Simulation summary

FeCoPtNi (Pmmm) | PBEsol | cell volume V: 47.98 Å³ | number of formula units Z: 1
RaBaCu4As4 (P4/mmm) | r²SCAN | cell volume V (10 atoms): 212.6 Å³
MgGeO3 ilmenite | SevenNet-l3i5 (machine-learned potential) | cell volume V (hexagonal axes): 302.7 Å³ | number of formula units Z: 6
Hf2ZrN3I3 (Pmmn) | r²SCAN+rVV10 | cell volume V: 431.5 Å³ | number of formula units Z: 2
CaCu2Se2 (P-3m1) | LDA | cell volume V: 91.46 Å³ | number of atoms in the cell: 5
ZrTiPt2Si2 (Pmc21) | MACE-MPA-0 (machine-learned potential) | cell volume V: 190.1 Å³ | number of atoms in the cell: 12
Ag2Au6Sn (Immm) | r²SCAN | cell volume V (18 atoms): 325.6 Å³
YZrN2 (P4/mmm) | PBEsol | cell volume V (Z = 1): 51.52 Å³
ZrTaNb2N4 (R-3m) | PBEsol | cell volume V (hexagonal axes): 258.8 Å³ | number of formula units Z: 3 | volume per atom: 10.78 Å³
Ni7GaAs2 (I4/mmm) | r²SCAN | cell volume V: 246.4 Å³ | number of formula units Z: 2
MgHfIr2 (Fm-3m) | LDA | cell volume V: 246.3 Å³ | number of atoms in the cell: 16 | volume per atom: 15.39 Å³
Pb4MgS5 (R-3m) | HSE06 | cell volume V (hexagonal axes): 741.9 Å³ | number of atoms in the cell: 30